DFT results

Zn0.3125Cd0.6875Te/Hg0.25Zn0.25Cd0.5Te on Zn0.375Cd0.625Te(001) was studied in HSE06+SOC, where its E$_{c}$(Hg$_{0.25}$Zn$_{0.25}$Cd$_{0.5}$Te) - E$_{c}$(Zn$_{0.3125}$Cd$_{0.6875}$Te) equals -0.302 eV, its E$_{v}$(Zn$_{0.3125}$Cd$_{0.6875}$Te) - E$_{v}$(Hg$_{0.25}$Zn$_{0.25}$Cd$_{0.5}$Te) equals -0.160 eV, its calculated bandgap of Zn$_{0.3125}$Cd$_{0.6875}$Te equals 1.40 eV and its calculated bandgap of Hg$_{0.25}$Zn$_{0.25}$Cd$_{0.5}$Te equals 0.942 eV. the InP–Al$_{0.25}$Ga$_{0.75}$As$_{0.5}$Sb$_{0.5}$ heterointerface, strained to InP (001) was studied in HSE06+SOC, where its E$_{c}$(Al$_{0.25}$Ga$_{0.75}$As$_{0.5}$Sb$_{0.5}$) - E$_{c}$(InP) equals 0.379 eV, its E$_{v}$(InP) - E$_{v}$(Al$_{0.25}$Ga$_{0.75}$As$_{0.5}$Sb$_{0.5}$) equals -0.704 eV, its calculated bandgap of InP equals 1.384 eV and its calculated bandgap of Al$_{0.25}$Ga$_{0.75}$As$_{0.5}$Sb$_{0.5}$ equals 1.060 eV. Within HSE06+SOC, CdTe/MgS0.0625Te0.9375 on CdTe(001) is found to have an E$_{c}$(MgS$_{0.0625}$Te$_{0.9375}$) - E$_{c}$(CdTe) of 0.900 eV, an E$_{v}$(CdTe) - E$_{v}$(MgS$_{0.0625}$Te$_{0.9375}$) of 0.647 eV, a calculated bandgap of CdTe of 1.266 eV and a calculated bandgap of MgS$_{0.0625}$Te$_{0.9375}$ of 2.813 eV. the SrZrO$_{3}$–Pb$_{0.5}$Sr$_{0.5}$HfO$_{3}$ heterointerface, strained to SrZrO$_{3}$ (001) was studied in a dielectric-dependent hybrid+SOC (remark: this method failed a lab check: barrier for electrons), where its E$_{c}$(Pb0.5Sr0.5HfO3) - E$_{c}$(SrZrO3) equals -0.431 eV. Within HSE06+SOC, the In$_{0.5625}$Al$_{0.1875}$Ga$_{0.25}$As–Al$_{0.75}$Ga$_{0.25}$As$_{0.5625}$Sb$_{0.4375}$ heterointerface, strained to InP (001) is found to have an E$_{c}$(Al$_{0.75}$Ga$_{0.25}$As$_{0.5625}$Sb$_{0.4375}$) - E$_{c}$(In$_{0.5625}$Al$_{0.1875}$Ga$_{0.25}$As) of 0.786 eV, an E$_{v}$(In$_{0.5625}$Al$_{0.1875}$Ga$_{0.25}$As) - E$_{v}$(Al$_{0.75}$Ga$_{0.25}$As$_{0.5625}$Sb$_{0.4375}$) of -0.124 eV, a calculated bandgap of In$_{0.5625}$Al$_{0.1875}$Ga$_{0.25}$As of 0.882 eV and a calculated bandgap of Al$_{0.75}$Ga$_{0.25}$As$_{0.5625}$Sb$_{0.4375}$ of 1.544 eV. Si0.5Ge0.375Sn0.125/Si0.4375Ge0.5625 on Ge(001) was studied in HSE06+SOC, where its E$_{c}$(Si$_{0.4375}$Ge$_{0.5625}$) - E$_{c}$(Si$_{0.5}$Ge$_{0.375}$Sn$_{0.125}$) equals -0.110 eV, its E$_{v}$(Si$_{0.5}$Ge$_{0.375}$Sn$_{0.125}$) - E$_{v}$(Si$_{0.4375}$Ge$_{0.5625}$) equals -0.00361 eV, its calculated bandgap of Si$_{0.5}$Ge$_{0.375}$Sn$_{0.125}$ equals 0.813 eV and its calculated bandgap of Si$_{0.4375}$Ge$_{0.5625}$ equals 0.699 eV. Within HSE06+SOC, InAs/In0.3125Ga0.6875As0.75Sb0.25 on InP(001) is found to have an E$_{c}$(In$_{0.3125}$Ga$_{0.6875}$As$_{0.75}$Sb$_{0.25}$) - E$_{c}$(InAs) of 0.301 eV, an E$_{v}$(InAs) - E$_{v}$(In$_{0.3125}$Ga$_{0.6875}$As$_{0.75}$Sb$_{0.25}$) of -0.125 eV, a calculated bandgap of InAs of 0.319 eV and a calculated bandgap of In$_{0.3125}$Ga$_{0.6875}$As$_{0.75}$Sb$_{0.25}$ of 0.495 eV. the SrZrO$_{3}$–KTaO$_{3}$ heterointerface, strained to SrZrO$_{3}$ (001) was studied in a dielectric-dependent hybrid+SOC (remark: this method failed a lab check: barrier for electrons), where its E$_{c}$(KTaO$_{3}$) - E$_{c}$(SrZrO$_{3}$) equals -1.84 eV. the In$_{0.625}$Al$_{0.25}$Ga$_{0.125}$P–GaAs heterointerface, strained to In$_{0.0625}$Al$_{0.9375}$As (001) was studied in HSE06+SOC, where its E$_{c}$(GaAs) - E$_{c}$(In$_{0.625}$Al$_{0.25}$Ga$_{0.125}$P) equals -0.268 eV, its E$_{v}$(In$_{0.625}$Al$_{0.25}$Ga$_{0.125}$P) - E$_{v}$(GaAs) equals -0.614 eV, its calculated bandgap of In$_{0.625}$Al$_{0.25}$Ga$_{0.125}$P equals 2.086 eV and its calculated bandgap of GaAs equals 1.205 eV. Within HSE06+SOC, the Hg$_{0.5}$Mg$_{0.5}$S$_{0.3125}$Se$_{0.125}$Te$_{0.5625}$–CdTe$_{0.125}$Se$_{0.875}$ heterointerface, strained to Zn$_{0.25}$Mg$_{0.75}$Te (001) is found to have an E$_{c}$(CdTe0.125Se0.875) - E$_{c}$(Hg0.5Mg0.5S0.3125Se0.125Te0.5625) of -0.152 eV, an E$_{v}$(Hg0.5Mg0.5S0.3125Se0.125Te0.5625) - E$_{v}$(CdTe0.125Se0.875) of 0.151 eV, a calculated bandgap of Hg$_{0.5}$Mg$_{0.5}$S$_{0.3125}$Se$_{0.125}$Te$_{0.5625}$ of 1.12 eV and a calculated bandgap of CdTe0.125Se0.875 of 1.12 eV. Within HSE06+SOC, the In$_{0.125}$Al$_{0.875}$As$_{0.8125}$P$_{0.1875}$–GaAs heterointerface, strained to GaAs (001) is found to have an E$_{c}$(GaAs) - E$_{c}$(In$_{0.125}$Al$_{0.875}$As$_{0.8125}$P$_{0.1875}$) of -0.106 eV, an E$_{v}$(In$_{0.125}$Al$_{0.875}$As$_{0.8125}$P$_{0.1875}$) - E$_{v}$(GaAs) of -0.515 eV, a calculated bandgap of In$_{0.125}$Al$_{0.875}$As$_{0.8125}$P$_{0.1875}$ of 1.926 eV and a calculated bandgap of GaAs of 1.304 eV. the Al$_{0.75}$Ga$_{0.25}$As$_{0.375}$Sb$_{0.625}$–Al$_{0.3125}$In$_{0.6875}$As heterointerface, strained to InP (001) was studied in HSE06+SOC, where its E$_{c}$(Al0.3125In0.6875As) - E$_{c}$(Al0.75Ga0.25As0.375Sb0.625) equals -0.730 eV, its E$_{v}$(Al0.75Ga0.25As0.375Sb0.625) - E$_{v}$(Al0.3125In0.6875As) equals 0.324 eV, its calculated bandgap of Al$_{0.75}$Ga$_{0.25}$As$_{0.375}$Sb$_{0.625}$ equals 1.409 eV and its calculated bandgap of Al0.3125In0.6875As equals 1.003 eV. the AlAs–Ga$_{0.8125}$In$_{0.1875}$As heterointerface, strained to GaAs (110) was studied in HSE06+SOC, where its E$_{c}$(Ga0.8125In0.1875As) - E$_{c}$(AlAs) equals -0.237 eV, its E$_{v}$(AlAs) - E$_{v}$(Ga0.8125In0.1875As) equals -0.675 eV, its calculated bandgap of AlAs equals 1.97 eV and its calculated bandgap of Ga0.8125In0.1875As equals 1.06 eV. Within HSE06+SOC, the In$_{0.1875}$Ga$_{0.8125}$As$_{0.625}$Sb$_{0.375}$–Al$_{0.9375}$In$_{0.0625}$As heterointerface, strained to InP (110) is found to have an E$_{c}$(Al0.9375In0.0625As) - E$_{c}$(In0.1875Ga0.8125As0.625Sb0.375) of 0.476 eV, an E$_{v}$(In0.1875Ga0.8125As0.625Sb0.375) - E$_{v}$(Al0.9375In0.0625As) of 0.766 eV, a calculated bandgap of In$_{0.1875}$Ga$_{0.8125}$As$_{0.625}$Sb$_{0.375}$ of 0.555 eV and a calculated bandgap of Al0.9375In0.0625As of 1.80 eV. Within HSE06+SOC, the Ga$_{0.75}$In$_{0.25}$N–In$_{0.0625}$Al$_{0.3125}$Ga$_{0.625}$N heterointerface, strained to Al$_{0.0625}$Ga$_{0.9375}$N (10$\bar{1}$0) is found to have an E$_{c}$(In0.0625Al0.3125Ga0.625N) - E$_{c}$(Ga0.75In0.25N) of 0.767 eV, a calculated bandgap of Ga0.75In0.25N of 2.44 eV and a calculated bandgap of In$_{0.0625}$Al$_{0.3125}$Ga$_{0.625}$N of 3.47 eV. β-Al1.5Ga0.5O3/β-Ga2O3 on β-Al1.5In0.25Ga0.25O3(010) was studied in a dielectric-dependent hybrid+SOC, where its E$_{c}$(β-Ga$_{2}$O$_{3}$) - E$_{c}$(β-Al$_{1.5}$Ga$_{0.5}$O$_{3}$) equals -1.525 eV, its calculated bandgap of β-Al$_{1.5}$Ga$_{0.5}$O$_{3}$ equals 6.879 eV and its calculated bandgap of β-Ga$_{2}$O$_{3}$ equals 5.195 eV.